Computed values

K4GaF5 in P1 by r2SCAN+rVV10 => ρ_calc 2.95 g cm⁻³, atomisation energy per atom 3.81 eV/atom
S6TlYZr in C2/m, no. 12 by r2SCAN+rVV10 => net spin moment 0.00 Bohr magnetons per atom
NbOSc in P4/nmm, no. 129 by r2SCAN => ρ_calc 6.14 g cm⁻³, energy relative to the most stable decomposition products 129 meV per atom, atomisation energy per atom 6.43 eV/atom, DOS at E_F 0.44 per eV per atom
SnMo4S8 in F-43m by r2SCAN => ρ_calc 5.15 g cm⁻³, atomisation energy per atom 4.63 eV/atom
CsF7SnZr in P-1, no. 2 by r2SCAN => mean atomic volume 18.1 Å3/atom
ordered In0.5Al1.5O3 in Cm, no. 8, neutral Al monovacancy (site 1 of 3), 30-atom supercell, referenced to the pure elements by MACE-MPA-0 (machine-learned potential) => E_f 10.91 eV
Ga2NbTi in Pmmm, no. 47 by r2SCAN => density of electronic states g(E) within roughly 0.2 eV on either side of the Fermi level 0.434 states/eV per atom, ⟨v_F⟩ 5.223 10⁵ m/s
NbS4W in Cm, no. 8, 2D sheet, 1L by r2SCAN+D3(BJ) => cleaving energy 0.48 J/m2
delafossite CuInO2 by PET-OMAD-S (machine-learned potential) => bulk modulus K 132 GPa
10^15 cm⁻³ Na-doped Cu2O from growth at 780 °C and anion share 0.5 by VASP (PBEsol with hybrid band edges) => common logarithm of the compensating charge per cubic centimetre 18.71
CCaF4Zr2 in P-3m1, no. 164 by r2SCAN+rVV10, from the optical spectrum => intraband plasma frequency 3.30 eV
Ag2O4Pr in I41/a, no. 88 by PBE (remark: 4f moments left out) => net spin moment 0.10 Bohr magnetons per atom
AgNa2Sb in Cmcm, no. 63 by Boltzmann equation in r2SCAN+rVV10 => directionally averaged lattice thermal conductivity κ_L at 300 K from the r2SCAN phonon BTE 1.41 W/mK
CrI4K2 in I4/mmm, no. 139 by r2SCAN => calculated direct band gap 1.98 eV
F6Li2Si in P-3m1, no. 164 by r2SCAN => formation energy from the elements -3.28 eV/atom; vs experiment: F6Li2Si (P321): formation enthalpy -704.4 kcal/mol (298 K)
B2NP in P-4m2, no. 115 by PBEsol => bulk modulus K 232 GPa
(110) fluorite CdF2 surface in Fm-3m, no. 225, 21.0 Å thin film by PBEsol => calculated energy gap 2.77 eV; vs experiment: bulk CdF2 (Fm-3m): band gap 8.0 eV (approximate)
Li3MoO4 in P-1, no. 2 by r2SCAN => volumetric heat capacity at 298 K in the harmonic approximation (r2SCAN) 3.41 MJ/(m³·K)
zinc-blende GaP in F-43m, -2.25% biaxial strain in the (001) plane by PBEsol => lowest ω_opt(Γ) (< 0 if imaginary) 366.2 cm⁻¹, directionally averaged lattice thermal conductivity κ_L at 300 K 114.0 W/mK, κ_lat ⊥ c at 300 K 111.3 W/mK, κ_L,c(300 K) 119.3 W/mK, isotopically pure lattice thermal conductivity κ_pure at 300 K, averaged over x, y and z 128.8 W/mK; vs experiment: unstrained GaP (F-43m): thermal conductivity 110 W/(m K) (300 K); unstrained GaP (zincblende, F-43m): thermal conductivity 77 W/(m K) (298 K)
AlFeLi2O4 in Pmn21, no. 31 by r2SCAN => mean atomic volume 10.4 Å3/atom
BrCdS2Sb in C2/m, no. 12, ε_[100] = +3%, uniaxial by PBEsol => calculated minimum direct band gap 1.620 eV
ZrTe2 in P-3m1, sheet, 3 layers by PBE+D3(BJ) => cleaving energy 0.61 J/m2
BrIn in P4mm, no. 99 by r2SCAN => ρ_calc 5.03 g cm⁻³, energy relative to the most stable decomposition products 51 meV per atom, atomisation energy per atom 2.58 eV/atom; vs experiment: BrIn (Cmcm): density 4.98 g/cm³
chalcopyrite LiInTe2 in I-42d by r2SCAN+rVV10 => ρ_calc 4.79 g cm⁻³, energy relative to the most stable decomposition products -46 meV per atom, atomisation energy per atom 3.07 eV/atom; vs experiment: density 4.87 g/cm³ (tetragonal)